Simulation summary

Cs2Hg5 in C2/m was studied in r2SCAN, where its electrons per atom (filled shells, Cs 5p) equals 6.0, its band centre from the Fermi level (filled shells, Cs 5p) equals -10.36 eV, its electrons per atom (filled shells, Hg 5d) equals 10 and its band centre from the Fermi level (filled shells, Hg 5d) equals -7.56 eV. Zn-site Cd (site 1 of 3) in tetragonal SrZn₁₁ in I4₁/amd, no. 141 (substituted fraction x = 1/22) was studied in r2SCAN+SOC, where its density of states within about 0.4 eV of the Fermi level equals 0.184 states/eV per atom. C22H26F6N6O8PtS2 in P-1 was studied in r2SCAN+rVV10, where its volume equals 9.9 Å³ per atom. tetragonal CaRuRhGe₂ in I-4m2, no. 119 was studied in r2SCAN, where its shear modulus equals 60.0 GPa, its Young's modulus equals 153 GPa, its Poisson ratio equals 0.28, its density equals 7.20 g/cm³, its hydrostatic bulk modulus equals 112 GPa and its universal anisotropy index equals 0.27. O-site N paired with O-site N in hexagonal lanthana in P-3m1, no. 164 was studied in HSE06 (remark: N_O–N_O(+4) may not be converged; a level of N_O–N_O may be missing), where its transition level above valence band (+4/+3) equals 1.78 eV and its transition level below conduction band (+4/+3) equals 3.53 eV. Within r2SCAN+rVV10, La3P2Te in P-3m1 is found to have a states at the Fermi level per eV per atom of its element (La 5d) of 0.41, a states at the Fermi level per eV per atom of its element (La 4f) of 0.049, a states at the Fermi level per eV per atom of its element (P 3p) of 0.039, a states at the Fermi level per eV per atom of its element (Te 5s) of 0.001 and a states at the Fermi level per eV per atom of its element (Te 5p) of 0.045. orthorhombic CoNi₂B in Pnma, no. 62 (double counting: fixed, bands: r2scan, kelvin: 600) was studied in r2SCAN+DMFT at 600 K with a fixed double counting, where its magnetic ions' share of the states at the poorer edge of the gap by DMFT, taken as 0 if there is no gap or a wide band sets it equals 0.00 %. cubic W₃Fe₃N in Fd-3m, no. 227 was studied in r2SCAN+SOC, where its orbital moments (spins along a, W) equals -0.011 μB and its orbital moments (spins along a, N) equals 0.002 μB. Within r2SCAN, orthorhombic Ba₂(CO₃)F₂ in Pbcn, no. 60 is found to have an electron mass (along c) of 0.67 m_e, an electron mass (along b) of 1.8 m_e and an electron mass (along a) of 2.5 m_e. the InAsSb (81.25% Sb)/InAlSb (87.5% In) heterojunction, strained to InP₀.₁₂₅Sb₀.₈₇₅ (001) was studied in HSE06+SOC (remark: a layer has next to no gap), where its electron barrier from the first layer into the second equals 0.370 eV, its hole barrier from the first layer into the second equals -0.0364 eV, its theoretical first layer's gap equals -0.0218 eV and its theoretical second layer's gap equals 0.312 eV. monoclinic Sr₂GaGeN in P2₁/m, no. 11 was studied in r2SCAN, where its elastic constant (C44) equals 32.9 GPa, its elastic constant (C55) equals 34.8 GPa, its elastic constant (C66) equals 34.5 GPa, its elastic constant (C15) equals 4.5 GPa, its elastic constant (C25) equals 2.1 GPa and its elastic constant (C35) equals 11.0 GPa. Within RPBE, the (010) surface of Sr3Zn3Al2 in Cmcm is found to have an adsorption energy of C by RPBE of 2.07 eV. Within r2SCAN, non-crystalline B5Co89P6 (remark: a learned potential made the glass; some cells are partly ordered; this method failed its lab check) is found to have a vibrational thermal conductivity at 300 K of 1 W/(m K). Within r2SCAN+U, BaNiTeO6 in P312 is found to have a mean longitudinal polar phonon of 41 meV. rhombohedral FeCo₃Sb₁₂ in R-3, no. 148 was studied in r2SCAN, where its elastic constant (C15) equals -0.9 GPa. Within PBEsol, a tetragonal CaLaS₂(110) slab in P4/mmm, no. 123 (d_slab = 11.5 Å) is found to have a work function of 2.10 eV. monoclinic NiCu₅Zn in Cm, no. 8 was studied in r2SCAN, where its absorption of a small sphere in water (400 to 700 nm) equals 21 μm²/μm³ and its absorption of a small sphere in water (700 to 1350 nm) equals 4.1 μm²/μm³. tetragonal CsScO₂ in I-42d, no. 122 was studied in r2SCAN shifted to the HSE06 gap, where its refractive index at long wavelengths equals 1.80, its electronic permittivity equals 3.23, its refractive index at 589 nm equals 1.83, its birefringence at long wavelengths equals 0.021, its birefringence at 589 nm equals 0.022 and its Abbe number equals 37. Within r2SCAN+SOC, monoclinic TlNb(PO₄)₂ in C2/m, no. 12 is found to have a valence spin splitting of 0.00 meV, a valence spin splitting coefficient α of 0.00 eV Å, a conduction spin splitting of 0.00 meV and a conduction spin splitting coefficient α of 0.00 eV Å. Within r2SCAN, hexagonal MgFe₆Ge₆ in P6/mmm, no. 191 is found to have an interband ε2 (3 eV) of 18 and an interband ε2 (5 eV) of 12. C10H12AgF4N2NbO3 in Cmme was studied in r2SCAN+rVV10, where its field gradient Vzz (Ag) equals -23.5 ×10²¹ V/m², its field gradient's asymmetry (Ag) equals 0.05, its field gradient Vzz (Nb) equals -10.4 ×10²¹ V/m², its field gradient's asymmetry (Nb) equals 0.36, its quadrupole coupling size (Nb) equals 80.1 MHz and its highest NQR line (Nb) equals 13.2 MHz. Within r2SCAN+SOC, tetragonal Fe₄NiPt₅ in P4/mmm, no. 123 is found to have an orbital moments (spins along c, Ni) of 0.073 μB. Within r2SCAN, the (001) surface of CaSi3 in I4/mmm (ending in half a plane of Ca over Ca) is found to have an outer atoms move out from slab middle (Ca) of -0.25 Å. Within HSE06, a F interstitial paired with N-site As in α-gallium nitride (remark: the host may rearrange around As_N–F_i(+1); As_N–F_i can rearrange into a lower defect) is found to have a transition level above valence band (+1/-1) of 1.52 eV and a transition level below conduction band (+1/-1) of 1.67 eV. Within HSE06, interstitial Sb in trigonal BaMg₂Sb₂ in P-3m1, no. 164 (remark: further charges may be stable) is found to have a transition level above valence band (0/-1) of 1.06 eV and a transition level below conduction band (0/-1) of 0.30 eV. Within r2SCAN+rVV10, monoclinic C₄H₂Ag₂O₄ in P2₁/c, no. 14 is found to have a shear modulus of 14.3 GPa, a Young's modulus of 38.1 GPa, a Poisson ratio of 0.33, a density of 4.26 g/cm³, a hydrostatic bulk modulus of 36.9 GPa and a universal anisotropy index of 0.42. orthorhombic TaW in Cmmm, no. 65 was studied in r2SCAN, where its colour CIELAB (L*) equals 79, its colour CIELAB (a*) equals 1, its colour CIELAB (b*) equals 3 and its colour CIELAB (C*) equals 3. tetragonal Ti₂ON in P4/mmm, no. 123 was studied in SevenNet-0 (machine-learned potential), where its volume equals 9.5 Å³ per atom. Within HSE06, hexagonal HfZrCN in P-6m2, no. 187 (remark: doubtful: it includes the strain energy of another functional's geometry) is found to have an energy of formation of -1.28 eV per atom. hexagonal YFe₂C₆ in P6/mmm, no. 191 (at the lattice parameters of YFe₂O₆) was studied in optB88-vdW+U+SOC, where its density of states within about 0.2 eV of the Fermi level equals 0.363 states/eV per atom, its largest spin moment on one atom equals 3.458 μB and its largest orbital moment on one atom, in size equals 0.072 μB. Within r2SCAN+rVV10, monoclinic Cs₂LaBiSe₄ in P2/m, no. 10 is found to have an energy above hull of 3 meV/atom, a cohesive energy of 3.90 eV/atom, a density of 5.57 g/cm³ and a formation energy with spin-orbit coupling of -1.468 eV/atom. Within r2SCAN, monoclinic PtSiBi in C2/m, no. 12 is found to have a states at the Fermi level per eV per atom of its element (Pt 5d) of 0.14, a states at the Fermi level per eV per atom of its element (Si 3p) of 0.23, a states at the Fermi level per eV per atom of its element (Bi 6s) of 0.033 and a states at the Fermi level per eV per atom of its element (Bi 6p) of 0.40.